1. Zr₂CN (P4/mmm): r2SCAN meta-GGA resistivity at 300 K (a) 15 μΩ cm, resistivity at 300 K (c) 13 μΩ cm
2. V₃GeC (Cmcm): r2SCAN meta-GGA resistivity at 300 K (a) 86 μΩ cm, resistivity at 300 K (b) 69 μΩ cm, resistivity at 300 K (c) 31 μΩ cm